First-principles data

According to r2SCAN+rVV10, C₂₈H₂₈CuN₂O₈ (P1̄, no. 2) has a C44 of 5.7 GPa, a C55 of 4.4 GPa, a C66 of 4.6 GPa, a C14 of -3.0 GPa, a C15 of -1.0 GPa and a C16 of 2.6 GPa. According to DFT (r2SCAN), Ca4TiN4 (P-1) has a C44 of 42.3 GPa, a C55 of 48.4 GPa, a C66 of 59.9 GPa, a C14 of -4.8 GPa, a C15 of 8.5 GPa and a C16 of -8.7 GPa. According to DFT (r2SCAN), Ti₃Nb₂Al₃ (Immm, no. 71) has a C11 of 156 GPa, a C12 of 127 GPa, a C13 of 100 GPa, a C22 of 169 GPa, a C23 of 96.7 GPa and a C33 of 191 GPa. According to DFT (r2SCAN), Rh₃Se₈ (R3̄, no. 148) has a C15 of 0.4 GPa.